monoclinic In2BaO4 [#14]; r2SCAN; highest polar longitudinal optical phonon frequency 714 cm-1
monoclinic InAu2NiO6 [#15]; r2SCAN+U and HSE06; highest polar longitudinal optical phonon frequency 767 cm-1
monoclinic LiBO2 [#14]; r2SCAN; highest polar longitudinal optical phonon frequency 1604 cm-1
cubic Be4Na10Si4O17 [#215]; r2SCAN; highest polar longitudinal optical phonon frequency 1060 cm-1
PbFCl-type YSF; r2SCAN; highest polar longitudinal optical phonon frequency 436 cm-1
monoclinic Hf2La2O7 [#4]; r2SCAN; highest polar longitudinal optical phonon frequency 782 cm-1
monoclinic Li4O3H3Cl [#11]; r2SCAN; highest polar longitudinal optical phonon frequency 3799 cm-1
hexagonal La2O2CN2 [#194]; r2SCAN; highest polar longitudinal optical phonon frequency 2189 cm-1